crystal	space group	system	theory	remark	result
Be1 F4 Sn1	#11	-	r2SCAN+rVV10	-	energy above the convex hull 10 meV atom⁻¹; cohesive energy of the solid 4.79 eV/atom; density ρ 4.07 g/cc; heat of formation with spin-orbit effects included -2.970 eV/atom
Co1 Nb4 Pd1 Ti6	#139	biaxial ε_∥ = +1%, (110) plane	r2SCAN	-	mean atomic volume 16.4 A^3/atom
BaEuAl4O8	P-31m	-	r2SCAN shifted to the HSE06 gap	-	ordinary-ray index of refraction at a wavelength of 589 nm 1.72; index of refraction along c at a wavelength of 589 nm 1.73
cubic Si (110) covered by tetragonal Ba2ZnN2 (001), coincidence cell 2	-	-	r2SCAN+rVV10	-	ideal work of separation 0.909 J/m²; shortest distance across the interface 3.46 Å; interface dipole (ID) -3.07 eV
Hg3 Ra5 Sb1	#63	-	r2SCAN+D4	-	layer exfoliation energy 33.1 meV/Å^2; E_exf (no vdW term) 27.7 meV/Å^2
Bi1 Cl1 Cu3 O8 Se2	#59	-	r2SCANh	-	computed electronic band gap 2.50 eV
Cu4 Mg2 O21 V6	#1	-	r2SCAN	-	μ_0M_s 0.053 T
In2O3	Pbcn	-1.5% uniaxial strain along [010]	PBEsol	doubtful	static k value 14.7